crystal & symmetry & system & theory & result \\
\hline
Cs$_3$Ac$_3$ThSe$_8$ & R$\bar{3}$m & - & r²SCAN+rVV10 & mean on site force constant (Cs) 27 N/m; mean on site force constant (Ac) 114 N/m; mean on site force constant (Th) 166 N/m; mean on site force constant (Se) 73 N/m \\
ZrTi$_2$Se$_6$ & R$\bar{3}$ & +4.5% (0001) biaxial strain & DFT (LDA) & density of states within about 0.2 eV of the Fermi level 0.431 states/eV per atom \\